| Crystal | Symmetry | Theory | Logarithmic derivative of the magnetic moment with respect to volume | Bulk modulus (K) [GPa] |
|---|---|---|---|---|
| Mn-Co-Pt-Ga compound MnCoPtGa | F-43m | r²SCAN | 0.47 | 180 |
| Ti5ZnGa3 | P63/mcm | r²SCAN | 3.60 | 123 |